r²SCAN predicts that Cu2Pt2Ni (C2/m, monoclinic) has a Ni-3d N(EF) per eV per Ni atom of 0.94, a Pt-5d N(EF) per eV per Pt atom of 0.62 and a Cu-3d N(EF) per eV per Cu atom of 0.20.
r²SCAN predicts that Ga2Ni2Ca (P4/nmm, tetragonal) has a Ca-3d N(EF) per eV per Ca atom of 0.36, a Ni-3d N(EF) per eV per Ni atom of 0.67, a Ga-4s N(EF) per eV per Ga atom of 0.066 and a Ga-4p N(EF) per eV per Ga atom of 0.46.